Calculated properties

optPBE-vdW gives Sn3NiN [Cmcm] a unit cell volume (Z = 4) of 366.5 Å³.
r2SCAN-L gives Mg4RuCu3 [P4/mmm] a cell volume (8 atoms) of 120.7 Å³.
MACE-MPA-0 (machine-learned potential) gives ScSi [Pnma] a volume of the unit cell (Z = 4) of 144.2 Å³.
r2SCAN predicts that the Ta-Nb-W compound Ta2Nb3W [R-3m] has a unit cell volume (hexagonal axes) of 328.1 Å³, a number of atoms in the cell of 18 and a volume per atom of 18.23 Å³.
PBE predicts that HfSnGe2Si4O16 [C2] has a unit-cell volume of 813.5 Å³ and a number of formula units Z of 2.
PBEsol gives the Co-Cu-Al compound CoCuAl2 [Fm-3m] a conventional cell volume of 192.5 Å³ and a number of formula units Z of 4.
MACE-MPA-0 (machine-learned potential) gives molybdenum iron boride (MoFe2B4) [Immm] a unit cell volume (Z = 2) of 114.7 Å³.
EAM (force field) gives the Ti-Ag-Al compound Ti4AgAl5 [P4/mmm] a unit cell volume (Z = 1) of 173.6 Å³.
MACE-MPA-0 (machine-learned potential) gives bismuth yttrium indium oxide (Bi4YIn3O12) [P1] a cell volume V (20 atoms) of 298.0 Å³.
LDA gives A15 Mo3Si [Pm-3n] a unit cell volume of 112.7 Å³, a number of atoms in the cell of 8 and a volume per atom of 14.08 Å³.
PBEsol predicts that the Be-Ir-Al compound Be4IrAl [F-43m] has a cell volume V (Z = 4) of 225.0 Å³ and a volume per atom of 9.373 Å³.
r2SCAN+U predicts that UP2O7 [P1] has a volume of the conventional unit cell of 669.2 Å³, a number of atoms in the cell of 40 and a volume per atom of 16.73 Å³.